Calculated properties

r²SCAN+rVV10 run on amorphous B49H30N21 at 2.272 g/cm³ (remark: a learned potential made the glass) finished: pressure = 9.7 GPa